r2SCAN meta-GGA gives YPtNi (space group P6̄2m) a unit cell volume of 156.9 Å³ and a number of atoms in the cell of 9. r2SCAN meta-GGA gives ThIn (space group Cmcm) a volume of the unit cell (Z = 4) of 242.7 Å³.